compound, symmetry, functional, result
intermetallic ErPtGa, "Pnma, No. 62", r²SCAN, gallium 4p occupation number per atom 2.3; occupied Ga 4p band center relative to the Fermi level -3.06 eV
lanthanum cobalt germanide La3CoGe, "P21/m, No. 11", r²SCAN, lanthanum 5d occupation number per atom 2.3; occupied La 5d band center relative to the Fermi level -1.77 eV; lanthanum 4f occupation number per atom 0.2; occupied La 4f band center relative to the Fermi level -1.49 eV; cobalt 3d occupation number per atom 7.9; occupied Co 3d band center relative to the Fermi level -1.86 eV
europium osmium oxide EuOsO4, "P-1, No. 2", r²SCAN, oxygen 2p occupation number per atom 4.8; occupied O 2p band center relative to the Fermi level -4.05 eV
KCdCrCl6, P-31c, r2SCAN+U+rVV10, potassium 3p occupation number per atom 6.0; normalized first moment of the occupied K 3p projected density of states about the VBM -11.22 eV; cadmium 4d occupation number per atom 10; normalized first moment of the occupied Cd 4d projected density of states about the VBM -6.44 eV; chromium 3d occupation number per atom 4.4; normalized first moment of the occupied Cr 3d projected density of states about the VBM -1.83 eV
La2SnS5, Pbam, r²SCAN, sulfur 3p occupation number per atom 4.6; normalized first moment of the occupied S 3p projected density of states about the VBM -2.66 eV
Tl3MoF6, R-3m, r2SCAN+U, fluorine 2p occupation number per atom 5.6; normalized first moment of the occupied F 2p projected density of states about the VBM -4.18 eV
NaBi3O2(PO4)2, "P1, No. 1", r²SCAN, bismuth 6s occupation number per atom 1.8; normalized first moment of the occupied Bi 6s projected density of states about the VBM -7.89 eV; bismuth 6p occupation number per atom 1.3; normalized first moment of the occupied Bi 6p projected density of states about the VBM -3.67 eV; phosphorus 3p occupation number per atom 1.0; normalized first moment of the occupied P 3p projected density of states about the VBM -5.06 eV
Li2Fe2Si4O11, "P-1, No. 2", r2SCAN+U, iron 3d occupation number per atom 6.2; normalized first moment of the occupied Fe 3d projected density of states about the VBM -3.31 eV; silicon 3p occupation number per atom 0.9; normalized first moment of the occupied Si 3p projected density of states about the VBM -6.74 eV; oxygen 2p occupation number per atom 5.2; normalized first moment of the occupied O 2p projected density of states about the VBM -4.94 eV
titanium disilicide, "Pnma, No. 62", r²SCAN, titanium 3d occupation number per atom 3.2; occupied Ti 3d band center relative to the Fermi level -2.36 eV; silicon 3p occupation number per atom 2.8; occupied Si 3p band center relative to the Fermi level -4.38 eV
Ba3InCmS6, R-3c, r2SCAN+rVV10, barium 5p occupation number per atom 6.0; normalized first moment of the occupied Ba 5p projected density of states about the VBM -11.85 eV; indium 5s occupation number per atom 0.9; normalized first moment of the occupied In 5s projected density of states about the VBM -6.02 eV; indium 5p occupation number per atom 1.6; occupation number n_6d per Cm atom 1.9
intermetallic Ca2PdIn8, "P4/mmm, No. 123", r²SCAN, palladium 4d occupation number per atom 9.3; occupied Pd 4d band center relative to the Fermi level -3.61 eV; indium 5s occupation number per atom 1.2; occupied In 5s band center relative to the Fermi level -5.35 eV; indium 5p occupation number per atom 2.1; occupied In 5p band center relative to the Fermi level -2.97 eV
intermetallic Ag3AuIn, "Pnma, No. 62", r²SCAN, silver 4d occupation number per atom 9.8; occupied Ag 4d band center relative to the Fermi level -4.90 eV; gold 5d occupation number per atom 9.7; occupied Au 5d band center relative to the Fermi level -4.56 eV; indium 5s occupation number per atom 1.3; occupied In 5s band center relative to the Fermi level -5.91 eV
ZnVO(AsO4), Pnma, r²SCAN, arsenic 4p occupation number per atom 1.2; normalized first moment of the occupied As 4p projected density of states about the VBM -7.55 eV; oxygen 2p occupation number per atom 5.1; normalized first moment of the occupied O 2p projected density of states about the VBM -5.15 eV
scandium chromium gold carbide Sc2CrAuC, "P4/mmm, No. 123", r²SCAN, carbon 2p occupation number per atom 3.5; occupied C 2p band center relative to the Fermi level -3.20 eV
intermetallic Zr5Zn4Al, "P4/mmm, No. 123", r²SCAN, zirconium 4d occupation number per atom 3.5; occupied Zr 4d band center relative to the Fermi level -1.94 eV; zinc 3d occupation number per atom 9.9; occupied Zn 3d band center relative to the Fermi level -7.49 eV; aluminum 3p occupation number per atom 2.3; occupied Al 3p band center relative to the Fermi level -2.80 eV
copper rhodium selenide CuRhSe4, "C2/m, No. 12", r²SCAN, copper 3d occupation number per atom 9.6; occupied Cu 3d band center relative to the Fermi level -2.99 eV; rhodium 4d occupation number per atom 7.9; occupied Rh 4d band center relative to the Fermi level -2.83 eV; selenium 4p occupation number per atom 4.3; occupied Se 4p band center relative to the Fermi level -3.69 eV
intermetallic LaNiCu, "Pmma, No. 51", r²SCAN, copper 3d occupation number per atom 9.7; occupied Cu 3d band center relative to the Fermi level -3.17 eV
Rb5AuOBr2, "Cmcm, No. 63", r2SCAN+rVV10, rubidium 4p occupation number per atom 6.0; normalized first moment of the occupied Rb 4p projected density of states about the VBM -11.34 eV; gold 5d occupation number per atom 10; normalized first moment of the occupied Au 5d projected density of states about the VBM -2.71 eV; oxygen 2p occupation number per atom 5.4; normalized first moment of the occupied O 2p projected density of states about the VBM -0.20 eV
LaRu2GeAs, "I4mm, No. 107", r²SCAN, lanthanum 5d occupation number per atom 2.0; occupied La 5d band center relative to the Fermi level -2.83 eV; lanthanum 4f occupation number per atom 0.2; occupied La 4f band center relative to the Fermi level -1.96 eV; ruthenium 4d occupation number per atom 7.4; occupied Ru 4d band center relative to the Fermi level -2.49 eV
SrAg2F6, P21/m, r²SCAN, silver 4d occupation number per atom 9.3; normalized first moment of the occupied Ag 4d projected density of states about the VBM -2.07 eV; fluorine 2p occupation number per atom 5.7; normalized first moment of the occupied F 2p projected density of states about the VBM -2.65 eV
LiBa2IO6, Fm-3m, r²SCAN, barium 5p occupation number per atom 5.9; normalized first moment of the occupied Ba 5p projected density of states about the VBM -10.17 eV; iodine 5p occupation number per atom 1.4; normalized first moment of the occupied I 5p projected density of states about the VBM -5.69 eV; oxygen 2p occupation number per atom 5.2; normalized first moment of the occupied O 2p projected density of states about the VBM -1.93 eV
Ba2NiTeO6, "R-3m, No. 166", r2SCAN+U, tellurium 5p occupation number per atom 1.2; normalized first moment of the occupied Te 5p projected density of states about the VBM -5.26 eV; oxygen 2p occupation number per atom 5.2; normalized first moment of the occupied O 2p projected density of states about the VBM -2.15 eV
intermetallic Sc4NbRu5, "P4/mmm, No. 123", r²SCAN, scandium 3d occupation number per atom 1.8; occupied Sc 3d band center relative to the Fermi level -1.86 eV; niobium 4d occupation number per atom 4.0; occupied Nb 4d band center relative to the Fermi level -3.16 eV; ruthenium 4d occupation number per atom 7.5; occupied Ru 4d band center relative to the Fermi level -1.99 eV
intermetallic Cu7Zn2Al2, "Imm2, No. 44", r²SCAN, copper 3d occupation number per atom 9.8; occupied Cu 3d band center relative to the Fermi level -3.36 eV; zinc 3d occupation number per atom 10; occupied Zn 3d band center relative to the Fermi level -7.77 eV; aluminum 3p occupation number per atom 3.0; occupied Al 3p band center relative to the Fermi level -3.69 eV
potassium silver beryllium chloride KAgBeCl4, "P21/m, No. 11", r2SCAN+rVV10, potassium 3p occupation number per atom 6.0; normalized first moment of the occupied K 3p projected density of states about the VBM -12.20 eV; silver 4d occupation number per atom 9.9; normalized first moment of the occupied Ag 4d projected density of states about the VBM -1.27 eV; chlorine 3p occupation number per atom 5.5; normalized first moment of the occupied Cl 3p projected density of states about the VBM -2.40 eV
Ho9CSb5O4, "P4/n, No. 85", r²SCAN, holmium 5d occupation number per atom 1.7; occupied Ho 5d band center relative to the Fermi level -3.45 eV; carbon 2p occupation number per atom 3.3; occupied C 2p band center relative to the Fermi level -1.59 eV; antimony 5s occupation number per atom 1.5; occupied Sb 5s band center relative to the Fermi level -9.22 eV
intermetallic Ta2Nb3W2, "C2/m, No. 12", r²SCAN, tantalum 5d occupation number per atom 3.9; occupied Ta 5d band center relative to the Fermi level -1.92 eV; niobium 4d occupation number per atom 4.3; occupied Nb 4d band center relative to the Fermi level -1.85 eV; tungsten 5d occupation number per atom 5.0; occupied W 5d band center relative to the Fermi level -2.04 eV
PmPaSe4, C2/m, r2SCAN+rVV10, promethium 5d occupation number per atom 1.8; protactinium 6d occupation number per atom 2.7; protactinium 5f occupation number per atom 1.6; normalized first moment of the occupied Pa 5f projected density of states about the VBM -1.31 eV; selenium 4p occupation number per atom 4.4; normalized first moment of the occupied Se 4p projected density of states about the VBM -1.93 eV
intermetallic In3Ga4Sn4, "Amm2, No. 38", r²SCAN, gallium 4p occupation number per atom 1.9; occupied Ga 4p band center relative to the Fermi level -4.06 eV; tin 5s occupation number per atom 1.6; occupied Sn 5s band center relative to the Fermi level -6.52 eV; tin 5p occupation number per atom 2.3; occupied Sn 5p band center relative to the Fermi level -3.22 eV
iodosyl sulfate, "C2/c, No. 15", r2SCAN+rVV10, sulfur 3p occupation number per atom 1.2; normalized first moment of the occupied S 3p projected density of states about the VBM -6.63 eV; iodine 5p occupation number per atom 3.3; normalized first moment of the occupied I 5p projected density of states about the VBM -3.17 eV; oxygen 2p occupation number per atom 4.8; normalized first moment of the occupied O 2p projected density of states about the VBM -3.48 eV
intermetallic Zr6InBi, "Amm2, No. 38", r²SCAN, bismuth 6s occupation number per atom 1.6; occupied Bi 6s band center relative to the Fermi level -11.80 eV; bismuth 6p occupation number per atom 3.5; occupied Bi 6p band center relative to the Fermi level -3.66 eV
Sr2NbO3N, "Cmcm, No. 63", r²SCAN, niobium 4d occupation number per atom 2.7; normalized first moment of the occupied Nb 4d projected density of states about the VBM -3.99 eV; oxygen 2p occupation number per atom 5.2; normalized first moment of the occupied O 2p projected density of states about the VBM -2.83 eV; nitrogen 2p occupation number per atom 4.2; normalized first moment of the occupied N 2p projected density of states about the VBM -2.31 eV